* MoTe2, doped with 10^15.8 cm⁻³ Sb, grown at 800 °C with anion share 0.4: VASP (PBEsol) log10 of the holes per cm³ 15.78, supersaturation -0.852 eV
* sample of CuI grown at 350 °C (anion share 0.69) with 10^16 S and 10^20.5 Ag dopant atoms per cubic centimeter: VASP (PBEsol with hybrid band edges) log10 of the holes per cm³ 19.07, acceptor level 0.327 eV, log10 of the compensating charge per cm³ 18.34, log10 of the solubility per cm³ 18.21, supersaturation -0.116 eV
* GaSb grown at 700 °C (anion share 0.8) with Zn at a doping level of 10^20.62 cm⁻³: VASP (PBEsol with hybrid band edges) log10 of the holes per cm³ 20.58
* GaAs doped to 10^20.7 cm⁻³ with carbon and heat-treated at 550 °C following growth at 720 °C in 10^−1 bar of hydrogen with the anion chemical potential a fraction 0.75 of the way from the anion-poor to the anion-rich limit: VASP (PBEsol) log10 of the holes per cm³ 19.46, acceptor level 0.0202 eV, log10 of the compensating charge per cm³ 20.2, supersaturation 1.84 eV
* 4H-SiC, doped with 10^20.7 cm⁻³ Al, grown at 1550 °C with anion share 1: VASP (PBEsol) log10 of the holes per cm³ 20.70, acceptor level 0.160 eV, log10 of the solubility per cm³ 20.07, supersaturation 0.517 eV
* Li-doped (10^17.9 cm⁻³) CuBr alloyed with 50% CuI and grown at 230 °C with an anion share of 1: VASP (PBEsol with hybrid band edges) log10 of the holes per cm³ 18.27, acceptor level 0.194 eV, log10 of the compensating charge per cm³ 17.74
* GaP doped to 10^17.35 cm⁻³ with magnesium, grown at 900 °C in 10^−1 bar of hydrogen with the anion chemical potential a fraction 0.4 of the way from the anion-poor to the anion-rich limit, and subsequently annealed at 550 °C: HSE (33% exact exchange) defect energies in mass action log10 of the holes per cm³ 17.31
* WS2 doped to 10^20.7 cm⁻³ with niobium, grown at 925 °C in 10^−3.5 bar of hydrogen with the anion chemical potential a fraction 0.7 of the way from the anion-poor to the anion-rich limit, and subsequently annealed at 425 °C: our DFT code (r²SCAN) (remark: hydrogen from H2 or its compound with the anion, whichever gives it the lower chemical potential) log10 of the holes per cm³ 20.70, acceptor level 0.110 eV, supersaturation 0.00131 eV
* sample of ZnSe grown at 875 °C (anion share 0.9) with 10^17.7 Na and 10^16 Be dopant atoms per cubic centimeter: our DFT code (r²SCAN) log10 of the holes per cm³ 17.65, acceptor level 0.0820 eV, supersaturation -0.320 eV
* SnSe grown at 400 °C (anion share 1) with Na at a doping level of 10^20.03 cm⁻³: our DFT code (r²SCAN) log10 of the holes per cm³ 20.05, acceptor level 0.00104 eV, log10 of the compensating charge per cm³ 14.24, log10 of the solubility per cm³ 20.18, supersaturation -0.0532 eV
* WSe2 doped to 10^20.7 cm⁻³ with niobium and grown at 1100 °C in 10^0 bar of hydrogen with the anion chemical potential a fraction 0.35 of the way from the anion-poor to the anion-rich limit: VASP (PBEsol with hybrid band edges) log10 of the holes per cm³ 20.66, log10 of the solubility per cm³ 20.93, supersaturation -0.130 eV
* GaAs, doped with 10^20.1 cm⁻³ Be, grown at 900 °C with anion share 0.56 and 10^0 bar of hydrogen: VASP (PBEsol with hybrid band edges) log10 of the holes per cm³ 20.06, acceptor level 0.0202 eV, log10 of the solubility per cm³ 20.31, supersaturation -0.0666 eV
* magnesium-doped CuScO2 with a dopant concentration of 10^19.5 cm⁻³, annealed at 250 °C after growth at 250 °C, an anion share of 1, a copper share of 0.5 and a hydrogen partial pressure of 10^−0.5 bar: HSE06 defect energies in mass-action equilibrium (remark: hydrogen from H2 or its compound with the anion, whichever gives it the lower chemical potential) log10 of the holes per cm³ 18.50, supersaturation 0.569 eV
* BAs with 10% BP, doped with 10^18.75 cm⁻³ Be, grown at 900 °C with anion share 0.25 and 10^−3 bar of hydrogen, annealed at 575 °C: VASP (PBEsol with hybrid band edges) log10 of the holes per cm³ 18.75, supersaturation -0.191 eV
* diamond (C), doped with 10^19.6 cm⁻³ B, grown at 1700 °C with 10^0 bar of hydrogen: VASP (PBEsol) (remark: hydrogen from H2 or its compound with the anion, whichever gives it the lower chemical potential) log10 of the holes per cm³ 18.59, acceptor level 0.253 eV, log10 of the solubility per cm³ 20.32, supersaturation -0.651 eV
* gallium-doped silicon with a dopant concentration of 10^20.62 cm⁻³, grown at 900 °C under a hydrogen partial pressure of 10^−2.5 bar and subsequently annealed at 400 °C: VASP (PBEsol with hybrid band edges) log10 of the holes per cm³ 20.51, log10 of the solubility per cm³ 19.47, supersaturation 0.537 eV
* 4H polytype of SiC containing 10^17.5 Al atoms/cm³ and 10^17.2 Sn atoms/cm³ as dopants after growth at 1950 °C in a 10^−1 bar hydrogen ambient with anion share 1: our DFT code (r²SCAN) (remark: hydrogen from H2 or its compound with the anion, whichever gives it the lower chemical potential) log10 of the holes per cm³ 17.09, acceptor level 0.160 eV, log10 of the compensating charge per cm³ 12.99, supersaturation 0.0458 eV
* Al-doped Ge (10^20.2 cm⁻³) grown at 600 °C: VASP (PBEsol with hybrid band edges) log10 of the holes per cm³ 20.20, acceptor level 0.00694 eV
* Si, doped with 10^20.16 cm⁻³ B, grown at 900 °C: our DFT code (r²SCAN) log10 of the holes per cm³ 20.16, acceptor level 0.0274 eV, log10 of the solubility per cm³ 19.62, supersaturation 0.236 eV
* GaAs doped to 10^19.6 cm⁻³ with zinc, grown at 475 °C in 10^−1 bar of hydrogen with the anion chemical potential a fraction 0.7 of the way from the anion-poor to the anion-rich limit, and subsequently annealed at 475 °C: HSE (33% exact exchange) defect energies in mass action log10 of the holes per cm³ 19.60, log10 of the compensating charge per cm³ 16.18, supersaturation 0.0851 eV
* MoS2 grown at 1100 °C (anion share 0.76) with Nb at a doping level of 10^19.8 cm⁻³: our DFT code (r²SCAN) log10 of the holes per cm³ 19.80, acceptor level 0.0980 eV, log10 of the solubility per cm³ 20.85, supersaturation -0.677 eV
* ZnTe grown at 400 °C (anion share 0.3) with P at a doping level of 10^17 cm⁻³: VASP (PBEsol) log10 of the holes per cm³ 16.97, supersaturation -0.573 eV
* Si, doped with 10^19.58 cm⁻³ Ga and 10^20 cm⁻³ Sn, grown at 1200 °C with 10^0 bar of hydrogen: VASP (PBEsol with hybrid band edges) log10 of the holes per cm³ 19.58
* ZnTe, doped with 10^19.8 cm⁻³ P, grown at 1000 °C with anion share 0.4: VASP (PBEsol with hybrid band edges) log10 of the holes per cm³ 19.77, acceptor level 0.0447 eV, log10 of the compensating charge per cm³ 18.54, supersaturation 0.292 eV